Simulation summary

Q: What does r2SCAN meta-GGA give for Na$_2$PmYS$_4$ (P2/m, No. 10)?
A: The volume is 23.4 Å³/atom.